GFN1-xTB (tight binding) gives rhombohedral GaAl3As4 in R3m a conventional cell volume (hexagonal axes) of 534.1 Å³ and a number of formula units Z of 3.
PET-OMAD-S (machine-learned potential) predicts that trigonal ScGaAlN3 in P3m1 has a conventional cell volume (Z = 1) of 71.99 Å³.
PET-OMat-S (machine-learned potential) predicts that Ga3SbSeTe5 in Cm has a conventional cell volume of 631.5 Å³ and a number of atoms in the cell of 20.
DFT-PBEsol gives arsenopyrite-type RuSbS a conventional cell volume of 216.8 Å³ and a number of atoms in the cell of 12.
PET-OMAD-S (machine-learned potential) predicts that cubic Na3AgLi4S4 in P-43m has a conventional cell volume of 225.0 Å³ and a number of atoms in the cell of 12.
DFT-r2SCAN predicts that CrNi3B5 in Cmcm has a conventional cell volume of 283.0 Å³ and a number of formula units Z of 4.
r2SCAN+rVV10 predicts that triclinic Cs3Y2Cu3Br12 in P1 has a conventional cell volume (20 atoms) of 675.6 Å³ and a volume per atom of 33.78 Å³.
PET-OMat-S (machine-learned potential) predicts that Ru2ZrN3 in I4/mmm has a conventional cell volume of 127.1 Å³ and a number of formula units Z of 2.
r2SCAN+rVV10 gives Pb3Sn3Se2S4 in P1 a conventional cell volume of 325.6 Å³ and a number of formula units Z of 1.
r2SCAN+rVV10 predicts that rhombohedral MgZrS3 in R-3 has a conventional cell volume (hexagonal axes, Z = 6) of 627.9 Å³.
DFT-PBE predicts that hexagonal BaPt5 in P6/mmm has a conventional cell volume of 118.4 Å³ and a number of formula units Z of 1.
DFT-r2SCAN predicts that chalcopyrite BeCN2 has a conventional cell volume of 97.60 Å³ and a number of atoms in the cell of 16.
HSE06+D3 predicts that rhombohedral SrBi2Te4 in R-3m has a conventional cell volume (hexagonal axes) of 698.9 Å³ and a number of atoms in the cell of 21.
DFT-r2SCAN gives cubic Rb2LiIrF6 in Fm-3m a conventional cell volume of 559.1 Å³, a number of formula units Z of 4 and a volume per atom of 13.98 Å³.
PET-OMAD-S (machine-learned potential) gives Sn4GeC3 in P-43m a conventional cell volume of 149.7 Å³ and a number of atoms in the cell of 8.
r2SCAN+rVV10 predicts that orthorhombic AgCa2YSe4 in Cmmm has a conventional cell volume of 397.6 Å³ and a number of formula units Z of 2.